formula; theory; remark; harmonic vibrational heat capacity per unit mass at 100 K [J/g·K]; harmonic vibrational heat capacity per unit mass at 150 K [J/g·K]; harmonic vibrational heat capacity per unit mass at 200 K [J/g·K]; harmonic vibrational heat capacity per unit mass at 250 K [J/g·K]; harmonic vibrational heat capacity per unit mass at 300 K [J/g·K]; harmonic vibrational heat capacity per unit mass at 400 K [J/g·K]
amorphous Hf46Al26La15Zr13 oxynitride with 34% N; r2SCAN+rVV10; a learned potential made the glass; 0.135; 0.200; 0.253; 0.293; 0.323; 0.362